Calculated properties

Calculations on PdIn (Pm-3m) with PET-OMat-S (machine-learned potential) yield a unit cell volume (2 atoms) of 36.19 Å³.
With DFT (r2SCAN), we obtain for rhombohedral La3Pd8Cu (R3m, #160) a unit cell volume (hexagonal axes, Z = 3) of 690.5 Å³ and a volume per atom of 19.18 Å³.
Calculations on Zr3In (P63/mmc) with HSE12s yield a volume of the unit cell (Z = 2) of 180.0 Å³ and a volume per atom of 22.50 Å³.
With AM05, we obtain for ScAuGa (P-6m2) a volume of the conventional unit cell (6 atoms) of 107.7 Å³.
Calculations on cubic LiYPdGe (F-43m, #216) with DFT (PBEsol) yield a unit-cell volume (Z = 4) of 267.0 Å³.
Calculations on tetragonal ordered In0.25Ga0.75N (P-4m2, #115) with DFT (PBEsol) yield a unit-cell volume (8 atoms) of 98.49 Å³.
With r2SCANh, we obtain for hexagonal Be19B2C9 (P6_3mc, #186) a unit cell volume of 405.0 Å³, a number of formula units Z of 2 and a volume per atom of 6.750 Å³.
With DFT (r2SCAN), we obtain for V3CrSi8 (C222) a unit cell volume of 295.7 Å³, a number of formula units Z of 2 and a volume per atom of 12.32 Å³.